ScB2 (11-20) (P6/mmm) on top of InGaN2 (110) (Pmc21) [wurtzite (10-10)] by r2SCAN+rVV10 (remark: this method failed a lab check: work of separation) → work of separation per unit area 3.32 J/m2
C2/c NdNbO4(010) on Fd-3m Si(110), fit 3 by r2SCAN+rVV10 → work of separation per unit area 0.976 J/m2, shortest interatomic distance across the interface 1.73 Å, interface dipole potential step ΔV -1.25 eV
Fd-3m YRh2(110) on F-43m TiCoSb(110) by r2SCAN+rVV10 (remark: this method failed a lab check: work of separation) → work of separation per unit area 3.29 J/m2
Sb2Te (0001) (P-3m1) on top of NbN (10-11) (P-6m2) by r2SCAN+rVV10 → work of separation per unit area 2.40 J/m2, shortest interatomic distance across the interface 2.79 Å, work function difference (film minus the substrate) 1.14 eV
Al (100) (Fm-3m) on top of MoB2 (10-14) (R-3m) by r2SCAN+rVV10 → work of separation per unit area 2.69 J/m2, shortest interatomic distance across the interface 2.25 Å, work function difference (film minus the substrate) -0.575 eV
WN (10-10) (P-6m2) on top of CoSi (100) (P213) by r2SCAN+rVV10 → work of separation per unit area 1.51 J/m2, shortest interatomic distance across the interface 1.86 Å, work function difference (film minus the substrate) 0.40 eV
Cu (001)/LiF (001) (rock salt type) interface by r2SCAN+rVV10 (remark: this method failed a lab check: a work of adhesion's change between two substrates) → interface separation energy 0.390 J/m2, work of adhesion Wad (at most 2γ_metal) 0.387 J/m2, contact angle 144 degrees
P-421c Pd4S(100) on P63/mmc Ti(0001) by r2SCAN+rVV10 → work of separation per unit area 5.41 J/m2, shortest interatomic distance across the interface 2.58 Å, work function difference (film minus the substrate) 0.279 eV
Sn (100) (I41/amd) on top of PoO2 (111) (Fm-3m) by r2SCAN+rVV10 (remark: this method failed a lab check: work of separation) → work of separation per unit area 0.697 J/m2
F-43m GaSb(111)A on P63/mmc WS2(0001) by r2SCAN+rVV10 → work of separation per unit area 0.338 J/m2, shortest interatomic distance across the interface 3.33 Å, interface dipole potential step ΔV -0.295 eV
LaMg2 (111) (Fd-3m) on top of Hf (0001) (P63/mmc) by r2SCAN+rVV10 → work of separation per unit area 2.50 J/m2, shortest interatomic distance across the interface 3.12 Å, work function difference (film minus the substrate) -0.872 eV
RuAl (110) (Pm-3m) on top of PbTiO3 (100) (P4mm) by r2SCAN+rVV10 (remark: this method failed a lab check: work of separation) → work of separation per unit area 1.86 J/m2
Ag (001)/NiSi (111) (MnP type) interface by r2SCAN+rVV10 → interface separation energy 2.14 J/m2, work of adhesion Wad (at most 2γ_metal) 2.14 J/m2, contact angle 49 degrees, interfacial spacing d 1.74 Å
Zr2Ni (110) (I4/mcm) on top of ThRh3 (111) (Pm-3m) by r2SCAN+rVV10 → work of separation per unit area 4.01 J/m2, shortest interatomic distance across the interface 2.57 Å, work function difference (film minus the substrate) -0.486 eV
LaBO3 (101) (Pnma) on top of Na3As (10-11) (P63/mmc) by r2SCAN+rVV10 → work of separation per unit area 0.88 J/m2, shortest interatomic distance across the interface 2.22 Å, interface dipole potential step ΔV 0.42 eV
Ge2ON2 (110) (Cmc21) on top of SiGe (110) (F-43m) by r2SCAN+rVV10 → work of separation per unit area 1.94 J/m2, shortest interatomic distance across the interface 1.75 Å, interface dipole potential step ΔV 0.140 eV
TiSi (110) (Pnma) on top of TmNiSb (110) (F-43m) by r2SCAN+rVV10 (remark: this method failed a lab check: work of separation) → work of separation per unit area 2.27 J/m2
P6/mmm HfB2(10-11) on P63/mmc AlTi4N3(0001) by r2SCAN+rVV10 → work of separation per unit area 4.38 J/m2, shortest interatomic distance across the interface 2.18 Å, work function difference (film minus the substrate) -0.527 eV
InPO4 (010) (Cmcm) on top of MgF2 (101) (P42/mnm) by r2SCAN+rVV10 → work of separation per unit area 0.780 J/m2, shortest interatomic distance across the interface 1.91 Å, interface dipole potential step ΔV 0.932 eV
Lu (0001) (P63/mmc) on top of Ti6Ge5 (011) (Ibam) by r2SCAN+rVV10 → work of separation per unit area 2.91 J/m2, shortest interatomic distance across the interface 2.67 Å, work function difference (film minus the substrate) -0.70 eV
Pt (001)/BeO (10−10) (wurtzite type) interface by r2SCAN+rVV10 (remark: this method failed a lab check: a work of adhesion's change between two substrates) → interface separation energy 0.92 J/m2, work of adhesion Wad (at most 2γ_metal) 0.92 J/m2, contact angle 129 degrees
RbAlF4 (001) (P4/mbm) on top of SiC (110) (F-43m) by r2SCAN+rVV10 → work of separation per unit area 0.147 J/m2, shortest interatomic distance across the interface 3.21 Å, interface dipole potential step ΔV -0.289 eV
TiN (100) (Fm-3m) on top of Ti3B4 (001) (Immm) by r2SCAN+rVV10 → work of separation per unit area 1.87 J/m2, shortest interatomic distance across the interface 2.21 Å, work function difference (film minus the substrate) -0.98 eV
GaS (0001) (P63/mmc) on top of BeS (111)B (F-43m) by r2SCAN+rVV10 → work of separation per unit area 0.417 J/m2, shortest interatomic distance across the interface 2.24 Å, interface dipole potential step ΔV -1.06 eV